DFT results

According to DFT (r2SCAN), HgIn<sub>2</sub>O<sub>4</sub> (mercury indium oxide) (#227) has a volume per atom of 14.3 Å³/atom.
At the r2SCAN+U level, NaCaUCl<sub>6</sub> (sodium calcium uranium chloride) (#163) shows a density-of-states mass of conduction electrons of 3.4 m0, a 300 K effective density of conduction-band states N<sub>C</sub> of 1.6e+20 cm⁻³, a splitting between the lowest CB and the next like-spin CB of 0.00 eV, an energy distance to the bottom of the conduction band of opposite spin of 0.44 eV, a hole density-of-states effective mass of 36 m0 and a valence-band effective DOS at 300 K of 5.5e+21 cm⁻³.
At the DFT (r2SCAN) level, the Hf-Zr-V-Bi compound Hf<sub>3</sub>Zr<sub>3</sub>VBi<sub>2</sub> (#189) shows a net magnetic moment μ of 0.00 Bohr magnetons per atom.
At the DFT (r2SCAN) level, the (101) surface of SrCu2(BO3)2 (I4/mcm) (ending in O over Cu) shows a vertical relaxation of surface oxygen (negative towards the centre of the slab) of -0.57 Å.
At the DFT (r2SCAN) level, the Sr-La-Au compound SrLa<sub>4</sub>Au<sub>5</sub> (#123) shows a mean Bader charge on strontium atoms of 1.35 e, a mean Bader charge on lanthanum atoms of 1.51 e and a mean Bader charge on gold atoms of -1.48 e.
At the DFT (LDA) level, Pb substituting for Si in Co2ZrSi2 (I4/mmm) (1 in 10) shows a DOS near E<sub>F</sub> (about ±0.4 eV) of 0.658 states/eV per atom.
According to DFT (r2SCAN), VRuAg2 (P4/nmm) has a shear elastic modulus of 58.4 GPa, a Young's modulus of 154 GPa, a Poisson ratio (ν) of 0.32, a mass per unit volume of 9.89 g/cm^3, a bulk modulus of elasticity of 140 GPa and a universal anisotropy index A^U of 0.53.
According to DFT (r2SCAN), the Ba-Pt-Ga compound BaPt<sub>2</sub>Ga<sub>5</sub> (#71) has a second-order elastic constant C<sub>44</sub> of 36.5 GPa, a second-order elastic constant C<sub>55</sub> of 37.7 GPa and a second-order elastic constant C<sub>66</sub> of 54.7 GPa.
According to DFT (r2SCAN), Na<sub>2</sub>GeN<sub>2</sub> (#139) (biaxially strained by +1.5% in the (100) plane, cell otherwise fixed) has a theoretical band gap of 0.78 eV.
At the DFT (r2SCAN) level, the (101) face of Nb<sub>2</sub>C (niobium carbide) (#62) shows a work function φ of 3.63 eV.
According to DFT (r2SCAN), Ru<sub>6</sub>Sr<sub>4</sub>O<sub>18</sub>F (#197) has a Fermi-level DOS projected onto Sr 4d orbitals (per eV per Sr atom) of 0.038, a Fermi-level DOS projected onto Ru 4d orbitals (per eV per Ru atom) of 0.71, a Fermi-level DOS projected onto O 2p orbitals (per eV per O atom) of 0.17 and a Fermi-level DOS projected onto F 2p orbitals (per eV per F atom) of 0.001.
At the r2SCAN+rVV10 level, monolayer InSe on 1T-TaS2 shows an unrelaxed interfacial cleavage energy of 0.253 J/m², an interlayer distance of 3.29 Å, a contact work function of 5.20 eV and a sheet-induced vacuum level shift of -0.0825 eV.